Zr₅ZnSn₃ (P6₃/mcm); r²SCAN; shear modulus G: 74.3 GPa; modulus of elasticity in tension: 183 GPa; ν: 0.23; ρ: 7.60 g cm⁻³; B: 115 GPa; universal elastic anisotropy (A_U): 0.04
K₂TeS₃ (P2₁/c); r2SCAN+rVV10; shear modulus G: 8.8 GPa; modulus of elasticity in tension: 22.2 GPa; ν: 0.26; ρ: 2.71 g cm⁻³; B: 14.6 GPa; universal elastic anisotropy (A_U): 1.4
ZrPt3S8 (P-3m1); HSE06+D3(BJ); formation energy: -0.79 eV atom⁻¹
HfCu (P4/nmm); r²SCAN; DOS at E_F with SOC: 0.55 per eV per atom; E_coh (SOC): 5.11 eV atom⁻¹